Simulation summary

With r2SCAN, we obtain for Co$_2$HfGa (space group No. 123) a Drude plasma energy ħΩ_p of 3.72 eV, an rms band velocity at the Fermi level of 5.06 ×10⁵ m/s, an electrical resistivity times electron MFP of 19.3 ×10⁻¹⁶ Ω m², a lowest free-carrier plasma energy of 3.61 eV, a maximum plasma energy ħω_p of 3.95 eV and a resistivity–mean free path product along the best axis of 15.6 ×10⁻¹⁶ Ω m².